Formula; Space group; Method; Result
D019 yttrium trialuminide; P63/mmc; DFT-r2SCAN; "shear modulus 45 GPa; Young's modulus 113 GPa"
cesium chromium trichloride (CsCrCl3); C2/c; r2SCAN+U+rVV10; "Cs rms displacement from equilibrium along a, ⟨u_a²⟩^(1/2), at 298 K 0.150 angstrom; root-mean-square displacement of cesium atoms along b at 298 K 0.147 angstrom; u_rms,∥c(Cs, 298 K) 0.194 angstrom; Cr rms displacement from equilibrium along a, ⟨u_a²⟩^(1/2), at 298 K 0.135 angstrom; root-mean-square displacement of chromium atoms along b at 298 K 0.132 angstrom; u_rms,∥c(Cr, 298 K) 0.128 angstrom"